Calculated properties

ZrU₂K₃O₉ (space group P3m1) by r²SCAN+U => vibrational entropy (50 K) 27 J/(mol K), vibrational entropy (100 K) 110 J/(mol K), vibrational entropy (200 K) 268 J/(mol K), vibrational entropy (298 K) 388 J/(mol K), vibrational entropy (600 K) 628 J/(mol K), vibrational entropy (1000 K) 814 J/(mol K)
FePS₄ (space group C2/m) by PBEsol+DMFT => electronic heat capacity coefficient γ 64.02 mJ/(mol K²)